Calculations on Hf substituting for Y (13-fold site) in Y6Co2Zn (space group Immm) (1 in 24) with HSE06 yield a density of states within about 0.4 eV of the Fermi level of 0.722 states/eV per atom.

Calculations on Pt8AgAu (space group P2/m) with optB88-vdW yield a density of states within about 0.4 eV of the Fermi level of 1.214 states/eV per atom.

With r²SCAN+rVV10, we obtain for VCo2NiSi5 (space group P3m1) a density of states within about 0.4 eV of the Fermi level of 0.262 states/eV per atom.

Calculations on MgNiIn (space group Pnma, orthorhombic) with HSE06 yield a density of states within about 0.4 eV of the Fermi level of 0.365 states/eV per atom.